First-principles data

compound; symmetry; theory; result; lab value
KAgSe; P4/nmm; r2SCAN+rVV10 and r2SCAN; "Frohlich constant for electrons 1.18; polaron binding energy E_pol (electron) 21 meV; polaron-renormalized electron effective mass 0.22 m₀; hole Fröhlich parameter αh 2.87; hole polaron binding energy 54 meV"; -
ZnAs2; P21/c; r²SCAN; K0 60 GPa; bulk modulus 56 GPa